With r2SCAN+rVV10, we obtain for amorphous 57.5HfO2-19.8Y2O3-22.8SiO2 (mol%) (remark: a learned potential made the glass) a vibrational entropy at 300 K of 2.35 k_B per atom and a zero-point energy of 72.1 meV/atom.

With DFT (r2SCAN), we obtain for Na3LiPb2O6 (C2/m) an isochoric heat capacity (50 K) of 42 J/(mol K), an isochoric heat capacity (100 K) of 118 J/(mol K), an isochoric heat capacity (200 K) of 212 J/(mol K), an isochoric heat capacity (298 K) of 252 J/(mol K), an isochoric heat capacity (600 K) of 286 J/(mol K) and an isochoric heat capacity (1000 K) of 294 J/(mol K).

With PBEsol+DMFT, we obtain for Fe2In3 (P-3m1) (+2% biaxial strain in the (0001) plane) an electronic heat capacity coefficient γ of 150.10 mJ/(mol K²).

With DFT (r2SCAN), we obtain for tetragonal Sn4AgPd3Y2 (P-4m2, #115) an energy above hull of 60 meV/atom, a cohesive energy of 4.28 eV/atom, a states at Fermi level of 0.41 per eV per atom, an unenhanced Sommerfeld coefficient of 9.7 mJ/(mol K²), a density of 8.20 g/cm³ and a formation energy with spin-orbit coupling of -0.636 eV/atom.

Calculations on LiSr2Ge3 (Fmmm) with DFT (r2SCAN) yield an energy above hull of 0.0 meV/atom, a cohesive energy of 3.45 eV/atom, a states at Fermi level of 0.18 per eV per atom, an unenhanced Sommerfeld coefficient of 2.52 mJ/(mol K²) and a density of 4.43 g/cm³.

With PBEsol+DMFT, we obtain for rhombohedral CuSiTe3 (R-3, #148) an electronic heat capacity coefficient γ of 7.395 mJ/(mol K²).

Calculations on Ca2Pt3Ge5 (Ibam) with DFT (r2SCAN) yield an energy above hull of 3 meV/atom, a cohesive energy of 4.80 eV/atom, a states at Fermi level of 0.31 per eV per atom, an unenhanced Sommerfeld coefficient of 7.4 mJ/(mol K²), a density of 9.03 g/cm³ and a formation energy with spin-orbit coupling of -0.723 eV/atom.

Calculations on amorphous Fe90Ta10 with DFT (r2SCAN) (remark: a learned potential made the glass) yield a vibrational entropy at 300 K of 3.69 k_B per atom and a zero-point energy of 35.3 meV/atom.

When unstrained SrRuO3 (Pnma) is measured, the Sommerfeld coefficient is 33 mJ/(mol K²). With PBEsol+DMFT, we obtain for tetragonal SRO (SrRuO3) (I4/mcm, #140) (-2% [001] uniaxial strain) an electronic heat capacity coefficient γ of 34.070 mJ/(mol K²).

Experimentally, Nb0.5Ta0.5 (alloy, Im-3m) has a Sommerfeld coefficient of 6.3 mJ/(mol K²). With PBEsol+DMFT, we obtain for TaNb (Cmme) an electronic heat capacity coefficient γ of 7.108 mJ/(mol K²).

Calculations on tetragonal Al3Zn4CuLa2 (P-4m2, #115) with DFT (r2SCAN) yield an energy above hull of 56 meV/atom, a cohesive energy of 3.25 eV/atom, a states at Fermi level of 0.46 per eV per atom, an unenhanced Sommerfeld coefficient of 10.7 mJ/(mol K²) and a density of 5.80 g/cm³.

Calculations on tetragonal Al8Nb (I4/mmm, #139) with PBEsol+DMFT yield an electronic heat capacity coefficient γ of 14.499 mJ/(mol K²).